* BaPdSb2 (Cmcm): DFT (PBEsol) resistivity anisotropy ρ_max/ρ_min 3.99, electrical resistivity due to phonon scattering at 300 K along the least resistive direction 22.29 μΩ·cm, resistivity of a square wire of width 8 nm at 300 K 35.4 μΩ·cm